{"formula": "crystalline CrRu electrode on amorphous alumina, interfacial oxygen 7 nm⁻²", "xc": "DFT-r2SCAN", "remark": "a learned potential made the glass", "separated-electrode WF [eV]": 5.662, "unrelaxed Wad [J m-2]": 2.079}
{"formula": "HfNb electrode on amorphous hafnium oxide", "xc": "DFT-r2SCAN", "remark": "a learned potential made the glass", "separated-electrode WF [eV]": 3.60, "unrelaxed Wad [J m-2]": 3.75}
{"formula": "InTa electrode on amorphous alumina", "xc": "DFT-r2SCAN", "remark": "a learned potential made the glass", "separated-electrode WF [eV]": 4.17, "unrelaxed Wad [J m-2]": 0.541}
{"formula": "Mo3Hf on amorphous Al2O3", "xc": "DFT-r2SCAN", "remark": "a learned potential made the glass", "separated-electrode WF [eV]": 3.659, "unrelaxed Wad [J m-2]": 2.866}
{"formula": "largely disordered CaCd electrode on amorphous alumina, interfacial oxygen 2 nm⁻²", "xc": "DFT-r2SCAN", "remark": "a learned potential made the glass", "separated-electrode WF [eV]": 2.982, "unrelaxed Wad [J m-2]": 2.718}
{"formula": "Pt₃Cu electrode on amorphous alumina", "xc": "DFT-r2SCAN", "remark": "a learned potential made the glass", "separated-electrode WF [eV]": 5.000, "unrelaxed Wad [J m-2]": 1.357}